Simulation summary

According to HSE06, InLaNSc2 [P4/mmm, No. 123] (remark: doubtful: the cell and its end members may not have kept one structure) has an energy relative to the composition-weighted average of Sc3InN and La3InN in their Pm-3m forms of 161.4 meV/atom.